Calculated properties

PBEsol gives AuAg9In2 (Cmmm, #65) a volume of the unit cell (Z = 2) of 417.4 Å³.
HSE06 gives CaIn2PbI3Br3 (P1, #1) a volume of the unit cell (10 atoms) of 415.6 Å³.
PBEsol gives BaGaBO3F2 (P6_3/m, #176) a volume of the unit cell (16 atoms) of 195.9 Å³.
PET-OMat-S (machine-learned potential) gives Ag2CdSiSSe3 (Cm, #8) a volume of the unit cell (Z = 2) of 407.9 Å³.
CHGNet 0.3.0 (machine-learned potential) predicts that CuAuLi8 (I41/a) has a volume of the unit cell of 645.2 Å³ and a number of formula units Z of 4.
r2SCAN gives MoIr (P-6m2, #187) a volume of the unit cell of 29.62 Å³ and a number of formula units Z of 1.
PBEsol gives Hf2B (R-3m, #166) a volume of the unit cell (hexagonal axes, Z = 6) of 284.2 Å³ and a volume per atom of 15.79 Å³.
MACE-MPA-0 (machine-learned potential) gives Ti2CrIr2CuGa2 (P-4m2, #115) a volume of the unit cell (Z = 1) of 113.8 Å³.